Simulation summary

| crystal | space group | theory | result |
|---|---|---|---|
| Co2P2O7·2H2O | P21/c | r²SCAN+U | cell volume V 650.8 Å³; number of atoms in the cell 68 |
| TiScSrBaO₆ | F4̄3m, No. 216 | hybrid DFT (HSE06) | cell volume V 526.0 Å³; number of atoms in the cell 40 |
| MgZnO2 | P3m1 | SevenNet-0 (machine-learned potential) | cell volume V 49.24 Å³; number of formula units Z 1 |
| intermetallic Y₂Ni₂Zn | Immm, No. 71 | DFT (LDA) | cell volume V 170.9 Å³; number of atoms in the cell 10 |
| sulvanite-type VCu₃Se₄ | - | MACE-MPA-0+D3(BJ) (machine-learned potential) | cell volume V (8 atoms) 165.6 Å³ |
| intermetallic Mg₂YIn₃ | Cmmm, No. 65 | DFT (PBEsol) | cell volume V 275.6 Å³; number of atoms in the cell 12 |
| intermetallic V₄Mo₃W | Fmmm, No. 69 | DFT (r2SCAN) | cell volume V 462.4 Å³; number of formula units Z 4; volume per atom 14.45 Å³ |
| intermetallic Hf₃Sn | P6₃/mmc, No. 194 | DFT (LDA) | cell volume V 163.0 Å³; number of formula units Z 2 |
| Ni3Sn2P2 | R-3m | PET-MAD-S 1.6 (machine-learned potential) | cell volume V (hexagonal axes, 21 atoms) 326.7 Å³; volume per atom 15.56 Å³ |
| Nd₂Ru₂Al₂C (neodymium ruthenium aluminum carbide) | C2/m, No. 12 | DFT (PBEsol) | cell volume V (14 atoms) 259.4 Å³; volume per atom 18.53 Å³ |
| B₂Al₃N₃P₂ | R3m, No. 160 | DFT (r2SCAN) | cell volume V (hexagonal axes, Z = 3) 340.7 Å³; volume per atom 11.36 Å³ |
| TiWS₂Se₂ | P6̄m2, No. 187 | rVV10 | cell volume V 123.2 Å³; number of formula units Z 1 |